## monoclinic Ca8Rh2Ga (#8)
r²SCAN results
bare plasma frequency ω_pl: 2.19 eV
root mean square (RMS) electron velocity on the Fermi surface: 2.58 ×10⁵ m/s
bulk resistivity × electron mean free path: 29.2 ×10⁻¹⁶ Ω m²
minimum plasma energy ħω_p: 2.11 eV
highest plasma frequency ω_p in any direction: 2.34 eV
electrical resistivity times electron mean free path (ρ·λ) for transport along the best axis: 25.8 ×10⁻¹⁶ Ω m²

## TlSe-type InGaTe2 (I4/mcm)
r²SCAN+rVV10 results
bare plasma frequency ω_pl: 0.58 eV
root mean square (RMS) electron velocity on the Fermi surface: 2.76 ×10⁵ m/s
bulk resistivity × electron mean free path: 430 ×10⁻¹⁶ Ω m²
minimum plasma energy ħω_p: 0.39 eV
highest plasma frequency ω_p in any direction: 0.66 eV
electrical resistivity times electron mean free path (ρ·λ) for transport along the best axis: 336 ×10⁻¹⁶ Ω m²

## SrNb4O6 (P4/mmm)
r²SCAN results
bare plasma frequency ω_pl: 3.34 eV
root mean square (RMS) electron velocity on the Fermi surface: 5.15 ×10⁵ m/s
bulk resistivity × electron mean free path: 23.4 ×10⁻¹⁶ Ω m²
minimum plasma energy ħω_p: 3.08 eV
highest plasma frequency ω_p in any direction: 3.46 eV
electrical resistivity times electron mean free path (ρ·λ) for transport along the best axis: 23.0 ×10⁻¹⁶ Ω m²

## monoclinic Y3Ni2Si4 (#12)
r²SCAN results
bare plasma frequency ω_pl: 3.14 eV
root mean square (RMS) electron velocity on the Fermi surface: 4.06 ×10⁵ m/s
bulk resistivity × electron mean free path: 21.9 ×10⁻¹⁶ Ω m²
minimum plasma energy ħω_p: 2.22 eV
highest plasma frequency ω_p in any direction: 3.62 eV
electrical resistivity times electron mean free path (ρ·λ) for transport along the best axis: 17.0 ×10⁻¹⁶ Ω m²

## tetragonal SrIrPtGa2 (#129)
r²SCAN results
bare plasma frequency ω_pl: 4.37 eV
root mean square (RMS) electron velocity on the Fermi surface: 6.05 ×10⁵ m/s
bulk resistivity × electron mean free path: 16.0 ×10⁻¹⁶ Ω m²
minimum plasma energy ħω_p: 2.87 eV
highest plasma frequency ω_p in any direction: 4.95 eV
electrical resistivity times electron mean free path (ρ·λ) for transport along the best axis: 12.5 ×10⁻¹⁶ Ω m²

## ScHf2Ni2 (P4/mbm)
r²SCAN results
bare plasma frequency ω_pl: 2.67 eV
root mean square (RMS) electron velocity on the Fermi surface: 2.34 ×10⁵ m/s
bulk resistivity × electron mean free path: 17.4 ×10⁻¹⁶ Ω m²
minimum plasma energy ħω_p: 2.61 eV
highest plasma frequency ω_p in any direction: 2.78 eV
electrical resistivity times electron mean free path (ρ·λ) for transport along the best axis: 15.6 ×10⁻¹⁶ Ω m²

## La6NiAg2 (P21/c)
r²SCAN results
bare plasma frequency ω_pl: 1.62 eV
root mean square (RMS) electron velocity on the Fermi surface: 1.68 ×10⁵ m/s
bulk resistivity × electron mean free path: 34.3 ×10⁻¹⁶ Ω m²
minimum plasma energy ħω_p: 1.48 eV
highest plasma frequency ω_p in any direction: 1.76 eV
electrical resistivity times electron mean free path (ρ·λ) for transport along the best axis: 30.3 ×10⁻¹⁶ Ω m²

## Zr8Co2Rh (C2/m)
r²SCAN results
bare plasma frequency ω_pl: 2.26 eV
root mean square (RMS) electron velocity on the Fermi surface: 2.46 ×10⁵ m/s
bulk resistivity × electron mean free path: 25.7 ×10⁻¹⁶ Ω m²
minimum plasma energy ħω_p: 2.02 eV
highest plasma frequency ω_p in any direction: 2.45 eV
electrical resistivity times electron mean free path (ρ·λ) for transport along the best axis: 23.3 ×10⁻¹⁶ Ω m²